First-principles data

Formula	Symmetry	Theory	Remark	Net moment [μB/formula unit]
NiGaSn	Cmce	r²SCAN	-	0.00
ZrTiAsTe	P3m1	r²SCAN	the magnetic order is undecided	1.3
BaMnMoO6	P312	r2SCAN+U	-	3.00
NiCr15O24	R3	r2SCAN+U	-	4.0
ilmenite nickel titanate	R-3	LDA+U	-	0.00
Ga8Ti7OsO28	P1	r²SCAN	the magnetic order is undecided	2.00
TcH2	Fm-3m	r²SCAN	-	0.00
WAlC2	P-6m2	r²SCAN	-	0.00
barium iron tantalate	P4/mmm	revTPSS	not the ground state	4.34
MnCl2	C2/m	HSEsol	-	0.00
RaTiO3	P4mm	r²SCAN	-	0.00
Co2B	I4/mcm	r2SCAN+D3	-	2.65